wurtzite GaN [P63mc], F interstitial adjacent to the F interstitial (F_i–F_i); hybrid DFT (HSE06) (remark: the host may rearrange around F_i–F_i(0)); metastable trap level Et − Ev (0/−) 1.43 eV; metastable trap depth Ec − Et (0/−) 1.76 eV
beta-Ga2O3 [C2/m], vacancy of Ga next to a vacancy of O; hybrid DFT (HSE06) (remark: a lower state of v_Ga–v_O(+2) may be missing; v_Ga–v_O can rearrange into a lower defect); metastable trap level Et − Ev (2+/+) 1.41 eV; metastable trap depth Ec − Et (2+/+) 2.78 eV
HfSiO4 [I41/amd], B on Si's site next to P on Si's site; hybrid DFT (HSE06) (remark: some electrons of B_Si–P_Si(-4) may be the host's own; B_Si–P_Si(-4) may not be converged); metastable trap level Et − Ev (3−/4−) 5.92 eV; metastable trap depth Ec − Et (3−/4−) 1.32 eV
β-Si3N4 [P63/m], Ge on Si's site next to Ti on Si's site; hybrid DFT (HSE06); metastable trap level Et − Ev (−/2−) 5.34 eV; metastable trap depth Ec − Et (−/2−) 0.44 eV
w-AlN, interstitial N adjacent to a S substitutional on N (N_i–S_N); DFT (r2SCAN) (remark: the host may rearrange around S_N–N_i(-2)); metastable trap level Et − Ev (−/2−) 3.26 eV
ordered Hf0.5Zr0.5O2 [Pc], La substitutional on Hf adjacent to a La substitutional on Hf (La_Hf–La_Hf), an ordered alloy; DFT (r2SCAN) (remark: the host may rearrange around La_Hf–La_Hf(+2); La_Hf–La_Hf can rearrange into a lower defect); metastable trap level Et − Ev (2+/+) -0.08 eV